Calculated properties

| Formula | Space group | Case | Theory | Density of states N(E) averaged over approximately EF ± 0.4 eV [states/eV per atom] |
|---|---|---|---|---|
| ordered ZnSe₀.₅S₀.₅ | P4/nmm, No. 129 | 4 + 4 superlattice | v2-sregTM | 0.218 |